DFT results

At the DFT-r2SCAN level, CoRu₃ (space group P6̄m2, #187) shows a unit cell volume of 51.76 Å³ and a number of formula units Z of 1.
At the DFT-PBE level, CrIS (space group P4₂/mmc, #131) shows a unit cell volume (12 atoms) of 297.2 Å³ and a volume per atom of 24.77 Å³.
According to DFT (LDA), GaScTa (space group P4/nmm, #129) has a unit cell volume (Z = 2) of 110.1 Å³.
At the DFT-PBEsol level, PbSe₂Zn (space group P3m1, #156) shows a unit cell volume (4 atoms) of 115.6 Å³.